Calculated properties

TaRuZn2 (space group Fm-3m) was studied in PBEsol, where its conventional cell volume equals 225.5 Å³ and its number of atoms in the cell equals 16.
CsLa2Au3Si3 (space group P-6m2) was studied in PBE, where its unit-cell volume (Z = 1) equals 237.4 Å³.
Within rVV10, B2NAs (space group P-6m2) is found to have a unit cell volume (Z = 1) of 55.83 Å³.
Ti3AlB4 (space group P-6m2) was studied in r2SCAN, where its cell volume V equals 85.52 Å³, its number of formula units Z equals 1 and its volume per atom equals 10.69 Å³.